crystal, space group, method, remark, result
Zn2V3N, No. 213, r2SCAN, -, cell volume V (Z = 4) 277.2 Å³; volume per atom 11.55 Å³
GaMnHfC, No. 187, MACE-MPA-0 (machine-learned potential), -, cell volume 108.6 Å³; number of formula units Z 2
NpTlGeO5, No. 15, r2SCAN, -, volume of the unit cell 520.0 Å³; number of formula units Z 4; volume per atom 16.25 Å³
MnMgSSe, No. 25, PBE, not the ground state, conventional cell volume 97.32 Å³; number of formula units Z 1
Ru4CrNb5, No. 123, r2SCAN, -, conventional cell volume (10 atoms) 156.2 Å³
Ga4SeS3, No. 156, LDA, -, volume of the unit cell 171.9 Å³; number of atoms in the cell 8
SnHfSiGeO8, No. 44, SevenNet-0 (machine-learned potential), -, unit cell volume 256.5 Å³; number of atoms in the cell 24
YAu6Si2, P4/mmm, r2SCAN, -, volume of the conventional unit cell (Z = 1) 162.5 Å³; volume per atom 18.05 Å³